DFT results

compound  space group  system  method  remark  result
SrNbSi$_2$O$_7$  C2  -  r²SCAN  -  B$_0$ 144 GPa
Lu$_2$OsAl$_3$  P6$_3$/mmc  (10-10) surface  r²SCAN  -  surface energy 1.76 J/m²
BP(110) grown on LaOF(100)  -  -  r2SCAN+rVV10 with HSE06 band edges  -  hole barrier from BP into LaOF -0.136 eV; electron barrier from LaOF into BP -4.58 eV
IrIn$_3$  Pnma  -  r²SCAN  -  ρλ along the worst axis 22.7 ×10⁻¹⁶ Ω m²
AgCu$_3$Co$_4$O$_{12}$  Im-3  -  r2SCAN+U  -  NN Cu–O separation 1.84 Å; NN Co–O separation 1.90 Å; NN Ag–O separation 2.54 Å
Ca$_4$In$_2$Sn$_5$  P2/m  -  r²SCAN  -  plasma frequency 4.55 eV; square root of the mean-square Fermi velocity 7.41 ×10⁵ m/s; interconnect figure of merit ρλ 19.4 ×10⁻¹⁶ Ω m²; smallest principal plasma frequency 2.72 eV; maximum plasma energy ħω_p 6.34 eV; resistivity × MFP along the best axis 11.9 ×10⁻¹⁶ Ω m²
ScSe$_2$Br$_2$  P-1  -  r2SCAN+rVV10  -  formation energy relative to the convex hull 90 meV per atom; atomization energy per atom 3.80 eV/atom; ρ 4.14 g/cm³
In$_2$Rh$_2$O$_7$  Fd-3m  -  HSE  -  largest sphere-integrated Rh moment magnitude 0.60 μ_B
β-Si$_3$N$_4$  P6$_3$/m  nearest-neighbor B$_{\mathrm{Si}}$–Ge$_{\mathrm{Si}}$ pair  PBE0  -  acceptor level (0/-1) above E$_v$ 1.23 eV
NiS  Fm-3m  (311) surface  r²SCAN  -  WF 5.54 eV
amorphous In87W13 oxide  -  -  r2SCAN+rVV10  a learned potential made the glass  high-frequency dielectric constant 4.46; relative permittivity ε$_r$ (static) 19.0
CsAgHfF$_6$  P312  -  r²SCAN  -  lowest zone-center optical phonon frequency (negative if imaginary) 18.87 1/cm; relative permittivity ε$_r$ (electronic contribution, averaged over directions) 2.018; polarization-averaged long-wavelength refractive index 1.421; optical birefringence (extraordinary minus ordinary) -0.048
RuCoGa$_2$  P4/mmm  -  PET-OMat-S (machine-learned potential)  -  lowest zone-center optical phonon frequency (negative if imaginary) 101.4 1/cm
Cu2MgSe2  P21  -  r2SCAN with spin–orbit coupling  -  spin-splitting energy ΔE (VB) 0.00 meV; spin splitting of the conduction band 0.00 meV
MgAgAu$_4$Zn$_2$  R-3m  -  r²SCAN  -  ρλ along the worst axis 12.2 ×10⁻¹⁶ Ω m²
K$_2$NpPuN$_4$  P2/m  -  r²SCAN  -  formation energy relative to the convex hull 0.0 meV per atom; atomization energy per atom 4.60 eV/atom; ρ 7.52 g/cm³
La$_3$Y$_5$S$_8$  R-3m  -  r²SCAN  -  DOS at the Fermi level 0.48 per eV per atom
Sc$_8$RuCu$_2$  C2/m  -  r²SCAN  -  absolute value of the nuclear quadrupole coupling constant of copper 20.3 MHz; highest nuclear quadrupole resonance frequency of copper 10.3 MHz
W$_4$Ni  I4/m  -  SevenNet-l3i5 (machine-learned potential)  -  lowest zone-center optical phonon frequency (negative if imaginary) 105.5 1/cm
Mg$_3$Pd$_5$  Cmmm  -  r²SCAN  -  Pd 4d contribution to N(E$_F$) in states per eV per Pd atom 0.18
MgMn$_2$(BO$_3$)$_2$  R3  -  r2SCAN+U  -  V/N 10.0 Å^3/atom
TaRu$_7$  Fm-3m  -  HSE  doubtful: it includes the strain energy of another functional's geometry  formation energy per atom -0.07 eV/atom
N in place of Si at the interface of Sc3Si5(11-20) on Si(001)  -  1.12×10¹⁴ per cm²  r²SCAN  another sort of site lies lower; an idealized interface; this method failed its lab check  electron Schottky barrier height 0.12 eV; hole Schottky barrier height 0.65 eV
CdO  P6$_3$mc  at 300 kelvin  r²SCAN  -  phononic part of the thermal conductivity for heat flow along the crystallographic a axis 10 W/m·K; κ$_{ph}$ ∥ b 10 W/m·K; κ$_{ph}$ ∥ c 9.4 W/m·K